formula  symmetry  system  method  electronic specific-heat coefficient γ [mJ/(mol K²)]
TiWS2Te2  P-6m2  -1% uniaxial strain along [11-20]  PBEsol+DMFT  6.408
Hf3Nb2C3N2  I4/mmm  -  PBEsol+DMFT  8.02
PdCoCu4  Pmmm  -  PBEsol+DMFT  66.72
Sc2TaMn  Imm2  -  PBEsol+DMFT  8.896
V3Zn6Al2Ga  C2/m  -  PBEsol+DMFT  13.87
PbCuAsS4  I-4  I-4 ordering, 33% unlike pairs  PBEsol+DMFT  3.031
ZrVSn  P4/nmm  at the lattice parameters of ZrTiSn  PBEsol+DMFT  6.171
AlRuGa  Pmmm  -  PBEsol+DMFT  2.688
CaTi2O4  Cmcm  -  PBEsol+DMFT  10.633
Mo2GaC  R-3m  -  PBEsol+DMFT  10.828
BaMnRhP2  F222  -  PBEsol+DMFT  8.470
BaNi2Al2  C2/m  -  PBEsol+DMFT  8.195
RhSn4  P3121  -  PBEsol+DMFT  4.155
Co2AlGe2  C2/m  -  PBEsol+DMFT  4.735
NbSn3S7Se  P3m1  -  PBEsol+DMFT  8.35
MoVPt2S8  P2  at the lattice parameters of MoVPt2Se8  PBEsol+DMFT  43.86
YCo2GeAs  Fmm2  -  PBEsol+DMFT  29.060
Ca2Co2BSi  C2/m  -  PBEsol+DMFT  10.266
WIr2Co  I4/mmm  -  PBEsol+DMFT  20.832
BaCoGa6  P4/mmm  at 15 GPa  PBEsol+DMFT  8.784
TaNb2Ge2  P4/mbm  -  PBEsol+DMFT  7.275
NbTaAl  P6_3/mmc  -  PBEsol+DMFT  5.589
Nb4Rh4BiSb3  P-43m  -  PBEsol+DMFT  59.99
HfNbTi2O8  Cmmm  -  PBEsol+DMFT  32.77
Y2NiP(110)  Amm2  8.3 Å thick  PBEsol+DMFT  5.388
CoPt4Ge3  I4/mmm  -  PBEsol+DMFT  99.12
CoC  Fm-3m  -  PBEsol+DMFT  5.974
TaNbRu  I4mm  -  PBEsol+DMFT  8.928
Co4PtPd4  I4/mmm  -  PBEsol+DMFT  293.94
MoWPt10  C2/m  -  PBEsol+DMFT  30.36
MoPt4  I4/m  -1% biaxial strain in the (001) plane  PBEsol+DMFT  10.350
NbCoGa2  P4/mmm  uniaxial ε_[100] = -3%, ε_⊥ = 0  PBEsol+DMFT  10.096